K2Ta4O11 [R-3c], no spin by r²SCAN → bulk modulus 189 GPa
SrNiAl₂ [Cmcm] by MACE-MPA-0 (machine-learned potential) → bulk modulus 55 GPa
ordered Cd₀.₂₅Hg₀.₇₅S₀.₅Te₀.₂₅Se₀.₂₅ [Imm2], Imm2-ordered, unlike-pair fraction 100% by Stillinger-Weber (force field) → bulk modulus 56 GPa
AgZn₆Al₃ [P-3m1] by r²SCAN → bulk modulus 92 GPa
TaMnNi₆ [P4/mmm] by r²SCAN → bulk modulus 210 GPa
ThGaSi [P6/mmm] by r²SCAN → bulk modulus 102 GPa
Sc3Cd2In [P4/mmm] by PET-OMat-S (machine-learned potential) → bulk modulus 66 GPa
K₂PdH₆ [Fm-3m] by LDA → bulk modulus 21 GPa
MnRuSi₂ [P4/mmm] by r²SCAN → bulk modulus 259 GPa
SrMg₂PtSi [I4mm] by r²SCAN → bulk modulus 65 GPa
Na₂MoO₂F₄ [P2₁/c] by r²SCAN → bulk modulus 27 GPa
MoNiP [P-62m] by r²SCAN → bulk modulus 256 GPa
Co₂GeF₈ [P-1] by r2SCAN+U → bulk modulus 79 GPa
YRu [P6₃/mmc] by MACE-MPA-0 (machine-learned potential) → bulk modulus 86 GPa
Au₄InSn₂Sb [I4/mmm] by r²SCAN → bulk modulus 83 GPa
Mn₃Sn₂S₂ [R-3m] by r²SCAN → bulk modulus 45 GPa
YCuAl11 [C2/m] by r²SCAN → bulk modulus 90 GPa
AgCu [P2₁/m] by MACE-MPA-0 (machine-learned potential) → bulk modulus 99 GPa
RbNbSe₃ [Cmc2₁] by r2SCAN+rVV10 → bulk modulus 22 GPa
Ag₂S₂O₇ [P-1] by r²SCAN → bulk modulus 42 GPa
body-centered cubic V by r²SCAN → bulk modulus 194 GPa [observed: bulk modulus 161.9 GPa (isothermal)]
La₂Ge₂Se [R-3m] by r2SCAN+rVV10 → bulk modulus 70 GPa
V₃WRh₈ [C2/m] by PET-MAD-S 1.6 (machine-learned potential) → bulk modulus 223 GPa
C₁₀H₆N₂O₂ [P-1] by r2SCAN+D3(BJ) → bulk modulus 12 GPa